Calculated properties

With rev-vdW-DF2, we obtain for B2 N1 P1 (space group Amm2) a conventional cell volume (Z = 2) of 97.89 Å³. Calculations on Ir3 Sb1 Sr2 (space group R3̄m) with r2SCAN yield a conventional cell volume (hexagonal axes, Z = 3) of 367.0 Å³.